RbKZnSn [P21/m], +1.2% biaxial strain in the (001) plane | DFT (PBEsol) | volume per atom 36.4 Å^3/atom